monoclinic LiVO(P2O7) (space group P21/c, #14) was studied in r²SCAN, where its incompressibility equals 23 GPa. monoclinic Y2Ti4Co3N3 (space group C2/c, #15) was studied in r²SCAN, where its bulk resistivity times mean free path along the axis where the product is largest equals 37.5 ×10⁻¹⁶ Ω m². Within r2SCAN+rVV10, tetragonal Ca2AcSnN (space group P4/mmm, #123) is found to have a formation enthalpy of -1.12 eV per atom. ScTiNi (space group Pnma) was studied in GGA-PBEsol, where its formation enthalpy equals -0.37 eV per atom.